Crystal, Space group, Method, Result
SrCoF4, #140, r2SCAN+U, cell volume V 341.0 Å³; number of atoms in the cell 24
Sc2Ti6TaN11, #2, r2SCAN, cell volume V 215.4 Å³; number of formula units Z 1
PtSnSe, #29, PBE, cell volume V 257.8 Å³; number of formula units Z 4
hexagonal diamond Si, #194, PBEsol, cell volume V 80.07 Å³; number of atoms in the cell 4